First-principles data

hexagonal tungsten disilicide in P6222, hexagonal; DFT-LDA; unit-cell volume (9 atoms) 118.7 Å³; volume per atom 13.19 Å³
SrCaMg4 in P63mc, hexagonal; PET-MAD-S 1.6 (machine-learned potential); unit-cell volume (12 atoms) 364.2 Å³
SnO2 in P6222; rigid-ion Morse (force field); unit-cell volume (9 atoms) 216.3 Å³
γ-TiCu; SOGGA; unit-cell volume 54.95 Å³; number of formula units Z 2
NbVO5 in P21/m, monoclinic; r2SCAN+D3(BJ)-ATM; unit-cell volume 169.4 Å³; number of formula units Z 2
bcc Fe in Im-3m; r²SCAN; unit-cell volume 23.48 Å³; number of atoms in the cell 2; volume per atom 11.74 Å³
LaRhSi3 in I4mm, tetragonal; GGA-PBEsol; unit-cell volume 176.0 Å³; number of atoms in the cell 10
SnPbSeTe in R3m, rhombohedral; rev-vdW-DF2; unit-cell volume (hexagonal axes) 369.5 Å³; number of atoms in the cell 12
iridium diselenide in Pa-3, cubic; GGA-PBEsol; unit-cell volume 216.9 Å³; number of atoms in the cell 12
Cd3Pt6CoNi2 in C2/m, monoclinic; GAM; unit-cell volume 383.2 Å³; number of formula units Z 2
CaRhCoSnSi in Imm2, orthorhombic; GGA-PBEsol; unit-cell volume 178.0 Å³; number of formula units Z 2
YAlSi in P-6m2, hexagonal; r2SCAN+D3(BJ)-ATM; unit-cell volume (3 atoms) 59.48 Å³; volume per atom 19.83 Å³
Li2Cr2(PO4)3 in P-1, triclinic; r2SCAN+rVV10; unit-cell volume (Z = 2) 425.2 Å³
Co5Pd in P-3m1, trigonal; SevenNet-l3i5 (machine-learned potential); unit-cell volume (Z = 1) 71.02 Å³
BaMn2Bi2 in P-3m1, trigonal; r²SCAN; unit-cell volume (Z = 1) 161.3 Å³; volume per atom 32.26 Å³
Cu2GaAlO4 in P-3m1, trigonal; GGA-PBE; unit-cell volume 86.66 Å³; number of atoms in the cell 8
Pb3CdSe2Te2 in R3m, rhombohedral; r²SCAN; unit-cell volume (hexagonal axes) 727.6 Å³; number of formula units Z 3
Y2NiF8 in C2/m, monoclinic; GGA-PBEsol; unit-cell volume (22 atoms) 282.2 Å³; volume per atom 12.83 Å³
CuGaCl4 in P-42c, tetragonal; r2SCAN+rVV10; unit-cell volume 282.8 Å³; number of atoms in the cell 12
Th2CrSnN2As2 in P-4m2; r²SCAN; unit-cell volume 162.0 Å³; number of atoms in the cell 8
Sr4Ag6AlGa in Fmm2; PET-OMAD-S (machine-learned potential); unit-cell volume 1222 Å³; number of atoms in the cell 48
Ca3CuIrO6 in C2/c, monoclinic; r²SCAN; unit-cell volume 539.9 Å³; number of atoms in the cell 44
Ti3SnN2 in P63/mmc, hexagonal; r²SCAN; unit-cell volume (12 atoms) 151.2 Å³; volume per atom 12.60 Å³
Cs3Nb2AsSe11 in Cc; BLYP; unit-cell volume 2650 Å³; number of atoms in the cell 68
Y3GaN4 in Cmmm, orthorhombic; GGA-PBEsol; unit-cell volume (16 atoms) 213.2 Å³
CaTiIr2Ga in I-4m2; r²SCAN; unit-cell volume 186.0 Å³; number of atoms in the cell 10
RbInCr2O8 in C2/m; r²SCAN; unit-cell volume (Z = 2) 406.6 Å³
C14 NbCo2 in P63/mmc; SevenNet-l3i5 (machine-learned potential); unit-cell volume 153.6 Å³; number of atoms in the cell 12; volume per atom 12.80 Å³
Hf2TiSiC4 in P3m1; optB88-vdW; unit-cell volume 110.2 Å³; number of atoms in the cell 8
CdZn7S6Se2 in P3m1, trigonal; GGA-PBEsol; unit-cell volume 330.7 Å³; number of formula units Z 1; volume per atom 20.67 Å³
Ge9N10 in P63/m, hexagonal; r²SCAN; unit-cell volume 590.5 Å³; number of atoms in the cell 38; volume per atom 15.54 Å³
TaWRu3 in Cmcm, orthorhombic; DFT-LDA; unit-cell volume 296.4 Å³; number of atoms in the cell 20; volume per atom 14.82 Å³